- Bi1 Sb3 Te6 (space group R3m, rhombohedral), Sb-site Hf: a hydrogen-like model (on r2SCAN+rVV10's band mass) (remark: a hydrogen-like estimate) E_C − E_D (HSE06) 0.00 eV, HSE06 energy separation between the deepest defect level and the nearest band edge 0.00 eV